Calculated properties

Compound	Space group	Theory	Result
CaTa2O6	P42/mnm	r2SCAN	per-axis rms displacement of Ca atoms from equilibrium at 298 K 0.085 angstrom; per-axis rms displacement of Ta atoms from equilibrium at 298 K 0.071 angstrom; per-axis rms displacement of O atoms from equilibrium at 298 K 0.083 angstrom
Mg4IrPdSi2	P-6m2	r2SCAN	per-axis rms displacement of Mg atoms from equilibrium at 298 K 0.092 angstrom; per-axis rms displacement of Ir atoms from equilibrium at 298 K 0.062 angstrom; per-axis rms displacement of Pd atoms from equilibrium at 298 K 0.074 angstrom; per-axis rms displacement of Si atoms from equilibrium at 298 K 0.081 angstrom
Sr3CoRhO6	C2/c	r2SCAN+U	per-axis rms displacement of Sr atoms from equilibrium at 298 K 0.076 angstrom; per-axis rms displacement of Co atoms from equilibrium at 298 K 0.095 angstrom; per-axis rms displacement of Rh atoms from equilibrium at 298 K 0.059 angstrom; per-axis rms displacement of O atoms from equilibrium at 298 K 0.088 angstrom